{"compound": "NiAs-type barium oxide (BaO)", "space_group": "P63/mmc", "method": "r2SCAN", "min. optical phonon freq. at Γ (imag. as negative) [cm-1]": 79.47, "in-plane (⊥ c) coefficient of linear thermal expansion at room temperature [×10⁻⁶ K⁻¹]": 15.63, "linear thermal expansion coefficient parallel to the c axis at room temperature [×10⁻⁶ K⁻¹]": 13.90, "macroscopic Grüneisen parameter at room temperature": 1.800, "Cp at room temperature [J/(mol K)]": 47.50, "standard entropy at 298.15 K [J/(mol K)]": 67.60, "experiment": "BaO (B1, Fm-3m): linear thermal expansion coefficient = 17.8 10⁻⁶/K (293 to 1148 K); BaO (Fm-3m): heat capacity = 47.78 J/(mol K), standard entropy = 72 J/(mol K) (298.15 K); BaO (cubic, Fm-3m): linear thermal expansion coefficient = 17.8 10⁻⁶/K; BaO (rock salt, Fm-3m): Grüneisen parameter = 1.631 (298 K)"}
{"compound": "Ta3Te2", "space_group": "I4/mmm", "method": "first-order quasi-harmonic phonons in HSE06+D3 (with r2SCAN's k-mesh correction)", "remark": "relaxed again to a c axis 8% shorter than its try's", "mean linear thermal expansivity αV/3 at room temperature from HSE06 [×10⁻⁶ K⁻¹]": 7.9, "HSE06 average coefficient of linear thermal expansion between 300 and 1000 K [×10⁻⁶ K⁻¹]": 8.1, "HSE06 Grüneisen parameter γ at room temperature": 1.09, "thermal pressure coefficient γV at room temperature calculated with HSE06 [MPa/K]": 2.13, "Cp(300 K) from HSE06 [J/(mol K)]": 122.5}
{"compound": "CoTaTi", "space_group": "Fmmm", "method": "PBEsol+DMFT", "γ [mJ/(mol K²)]": 9.267}
{"compound": "Hf4BN3", "space_group": "Pm-3m", "method": "r2SCAN", "convex hull distance ΔE_hull [meV atom⁻¹]": 0.0, "cohesive energy Ec [eV/atom]": 7.42, "Fermi-level density of states [per eV per atom]": 0.26, "bare linear specific-heat coefficient γb [mJ/(mol K²)]": 4.80, "calculated density [g/cm³]": 13.15, "E_form (SOC) [eV/atom]": -1.662}
{"compound": "Rb5CeO4", "space_group": "Cmmm", "method": "r2SCAN+rVV10", "convex hull distance ΔE_hull [meV atom⁻¹]": 40, "cohesive energy Ec [eV/atom]": 3.86, "Fermi-level density of states [per eV per atom]": 0.09, "bare linear specific-heat coefficient γb [mJ/(mol K²)]": 2.2, "calculated density [g/cm³]": 3.60}
{"compound": "D022 vanadium trialuminide (VAl3)", "space_group": "I4/mmm", "method": "r2SCAN", "convex hull distance ΔE_hull [meV atom⁻¹]": 0.0, "cohesive energy Ec [eV/atom]": 4.20, "Fermi-level density of states [per eV per atom]": 0.17, "bare linear specific-heat coefficient γb [mJ/(mol K²)]": 1.60, "calculated density [g/cm³]": 3.79}
{"compound": "Ir2FeCr", "space_group": "Pmm2", "system": "1 + 1 superlattice", "method": "PBEsol+DMFT", "γ [mJ/(mol K²)]": 11.472}
{"compound": "Al6Fe6Ti", "space_group": "Immm", "method": "r2SCAN", "convex hull distance ΔE_hull [meV atom⁻¹]": 0.0, "cohesive energy Ec [eV/atom]": 4.47, "Fermi-level density of states [per eV per atom]": 0.36, "bare linear specific-heat coefficient γb [mJ/(mol K²)]": 11.0, "calculated density [g/cm³]": 5.19}
{"compound": "Sn4Ir3NiLa2", "space_group": "P-4m2", "method": "r2SCAN", "convex hull distance ΔE_hull [meV atom⁻¹]": 29, "cohesive energy Ec [eV/atom]": 5.32, "Fermi-level density of states [per eV per atom]": 0.59, "bare linear specific-heat coefficient γb [mJ/(mol K²)]": 13.9, "calculated density [g/cm³]": 10.57}
{"compound": "Ba3Sr2Au3", "space_group": "Cm", "method": "r2SCAN", "convex hull distance ΔE_hull [meV atom⁻¹]": 76, "cohesive energy Ec [eV/atom]": 3.06, "Fermi-level density of states [per eV per atom]": 0.76, "bare linear specific-heat coefficient γb [mJ/(mol K²)]": 14.32, "calculated density [g/cm³]": 5.40, "E_form (SOC) [eV/atom]": -0.561}
{"compound": "Pd2SnS12", "space_group": "P1", "method": "r2SCAN+rVV10, harmonic", "upper-to-lower edge frequency ratio of the lowest phonon band gap (r2SCAN, 1 if no gap)": 1.03, "zero-point vibrational energy (ZPVE) from the r2SCAN meta-GGA [meV atom⁻¹]": 44.1, "vibrational contribution to the entropy at 298 K using the r²SCAN functional [J/(mol K)]": 422}
{"compound": "Sn4CoFe", "space_group": "I422", "method": "PBEsol+DMFT", "γ [mJ/(mol K²)]": 18.300}
{"compound": "Au4Ag3Ca2", "space_group": "Fmmm", "method": "r2SCAN", "convex hull distance ΔE_hull [meV atom⁻¹]": 55, "cohesive energy Ec [eV/atom]": 3.39, "Fermi-level density of states [per eV per atom]": 0.30, "bare linear specific-heat coefficient γb [mJ/(mol K²)]": 6.30, "calculated density [g/cm³]": 10.82, "E_form (SOC) [eV/atom]": -0.449}
{"compound": "Ti2Zn3Al3", "space_group": "Pmmm", "method": "r2SCAN", "convex hull distance ΔE_hull [meV atom⁻¹]": 0.0, "cohesive energy Ec [eV/atom]": 3.47, "Fermi-level density of states [per eV per atom]": 0.35, "bare linear specific-heat coefficient γb [mJ/(mol K²)]": 6.72, "calculated density [g/cm³]": 5.19}
{"compound": "amorphous Si-Zr-O-N (cation ratio Si:Zr = 95:5, N/(N+O) = 0.4)", "method": "r2SCAN+rVV10", "remark": "a learned potential made the glass; the cells have voids", "phonon entropy at room temperature [k_B per atom]": 1.49, "energy of zero-point motion [meV atom⁻¹]": 106}
{"compound": "C15 Laves phase Mg2Ce", "method": "r2SCAN", "cohesive energy Ec [eV/atom]": 2.53, "Fermi-level density of states [per eV per atom]": 0.94, "bare linear specific-heat coefficient γb [mJ/(mol K²)]": 6.66, "calculated density [g/cm³]": 3.78, "experiment": "Sommerfeld coefficient = 30 mJ/(mol K²) (MgCu2 type, high-temperature value, from above the magnetic transition), density = 3.907 g/cm³"}
{"compound": "Sn2Pt9Mo", "space_group": "P4/mmm", "method": "r2SCAN", "convex hull distance ΔE_hull [meV atom⁻¹]": 54, "cohesive energy Ec [eV/atom]": 5.59, "Fermi-level density of states [per eV per atom]": 0.44, "bare linear specific-heat coefficient γb [mJ/(mol K²)]": 12.4, "calculated density [g/cm³]": 18.05, "E_form (SOC) [eV/atom]": -0.284}
{"compound": "CoW", "space_group": "P63/mmc", "system": "(10-10) face, 4.1 Å film", "method": "PBEsol+DMFT", "γ [mJ/(mol K²)]": 13.090}
{"compound": "Hf3SiC2", "space_group": "P63/mmc", "method": "r2SCAN", "convex hull distance ΔE_hull [meV atom⁻¹]": 58, "cohesive energy Ec [eV/atom]": 7.45, "Fermi-level density of states [per eV per atom]": 0.27, "bare linear specific-heat coefficient γb [mJ/(mol K²)]": 3.78, "calculated density [g/cm³]": 11.2, "E_form (SOC) [eV/atom]": -0.953}
{"compound": "ordered LaGa0.8Al0.2", "space_group": "P4/mmm", "method": "r2SCAN", "convex hull distance ΔE_hull [meV atom⁻¹]": 72, "cohesive energy Ec [eV/atom]": 4.03, "Fermi-level density of states [per eV per atom]": 0.39, "bare linear specific-heat coefficient γb [mJ/(mol K²)]": 1.82, "calculated density [g/cm³]": 6.15}
{"compound": "AlIrCrV", "space_group": "F-43m", "method": "r2SCAN", "convex hull distance ΔE_hull [meV atom⁻¹]": 48, "cohesive energy Ec [eV/atom]": 5.26, "Fermi-level density of states [per eV per atom]": 0.51, "bare linear specific-heat coefficient γb [mJ/(mol K²)]": 4.84, "calculated density [g/cm³]": 10, "E_form (SOC) [eV/atom]": -0.542}
{"compound": "Y3InO6", "space_group": "R-3", "method": "first-order quasi-harmonic phonons in HSE06 (with r2SCAN's k-mesh correction)", "HSE06 bulk modulus (Reuss average) at room temperature [GPa]": 148.2, "HSE06 average coefficient of linear thermal expansion between 300 and 1000 K [×10⁻⁶ K⁻¹]": 7.7, "mean linear thermal expansivity αV/3 at room temperature from HSE06 [×10⁻⁶ K⁻¹]": 6.5, "HSE06 Grüneisen parameter γ at room temperature": 1.26, "Cp(300 K) from HSE06 [J/(mol K)]": 204, "thermal pressure coefficient γV at room temperature calculated with HSE06 [MPa/K]": 2.91}
{"compound": "hcp lithium (Li)", "method": "r2SCAN", "convex hull distance ΔE_hull [meV atom⁻¹]": 0.0, "cohesive energy Ec [eV/atom]": 1.58, "Fermi-level density of states [per eV per atom]": 0.46, "bare linear specific-heat coefficient γb [mJ/(mol K²)]": 1.09, "calculated density [g/cm³]": 0.55, "experiment": "density = 0.544 g/cm³ (hcp, 78 K, X-ray diffraction); Li (Im-3m): Sommerfeld coefficient = 1.65 mJ/(mol K²); Li (bcc, Im-3m): cohesive energy = 38 kcal/mol"}
{"compound": "Cu13Ni3", "space_group": "Amm2", "system": "double counting: fixed, bands: pbesol, kelvin: 600", "method": "PBEsol+DMFT at 600 K with a fixed double counting", "relative DMFT spectral weight of the magnetic ions at the poorer gap edge (taken as 0 for no gap or a gap set by a wide band) [%]": 0.00, "electronic heat capacity coefficient by DMFT [mJ/(mol K²)]": 18.1}
{"compound": "In9Ag2Eu3", "space_group": "Immm", "method": "r2SCAN, quasi-harmonic to first order, at constant pressure, with the electrons' part, if any", "r2SCAN-calculated heat capacity Cp at room temperature [J/(mol K)]": 360}
{"compound": "SnLa2Se", "space_group": "Cmcm", "method": "r2SCAN+rVV10", "convex hull distance ΔE_hull [meV atom⁻¹]": 35, "cohesive energy Ec [eV/atom]": 5.24, "Fermi-level density of states [per eV per atom]": 0.59, "bare linear specific-heat coefficient γb [mJ/(mol K²)]": 5.52, "calculated density [g/cm³]": 6.54, "E_form (SOC) [eV/atom]": -1.587}
{"compound": "LaPtSb", "space_group": "F-43m", "method": "PET-OMAD-S (machine-learned potential)", "min. optical phonon freq. at Γ (imag. as negative) [cm-1]": 89.80, "orientation-averaged linear thermal expansion coefficient αL(300 K) [×10⁻⁶ K⁻¹]": 14.77, "macroscopic Grüneisen parameter at room temperature": 2.704, "Cp at room temperature [J/(mol K)]": 75.84, "standard entropy at 298.15 K [J/(mol K)]": 138.24}
{"compound": "B1 chromium monocarbide (CrC)", "system": "+1.6% biaxial strain in the (110) plane", "method": "PBEsol+DMFT", "γ [mJ/(mol K²)]": 11.152}
{"compound": "AuSc4N3", "space_group": "P63/mmc", "method": "r2SCAN", "convex hull distance ΔE_hull [meV atom⁻¹]": 83, "cohesive energy Ec [eV/atom]": 6.00, "Fermi-level density of states [per eV per atom]": 0.34, "bare linear specific-heat coefficient γb [mJ/(mol K²)]": 6.40, "calculated density [g/cm³]": 6.42, "E_form (SOC) [eV/atom]": -1.771}
{"compound": "Rh4Ca2SbAs3", "space_group": "P-4m2", "method": "r2SCAN", "convex hull distance ΔE_hull [meV atom⁻¹]": 84, "cohesive energy Ec [eV/atom]": 4.49, "Fermi-level density of states [per eV per atom]": 0.49, "bare linear specific-heat coefficient γb [mJ/(mol K²)]": 11.6, "calculated density [g/cm³]": 7.47, "E_form (SOC) [eV/atom]": -0.779}
{"compound": "Al3AgNi2", "space_group": "P4/mmm", "method": "PBEsol+DMFT", "γ [mJ/(mol K²)]": 4.320}
{"compound": "Pb4RaNa2", "space_group": "I4/mmm", "method": "r2SCAN", "convex hull distance ΔE_hull [meV atom⁻¹]": 28, "cohesive energy Ec [eV/atom]": 2.50, "Fermi-level density of states [per eV per atom]": 0.42, "bare linear specific-heat coefficient γb [mJ/(mol K²)]": 7.00, "calculated density [g/cm³]": 7.89, "E_form (SOC) [eV/atom]": -0.403}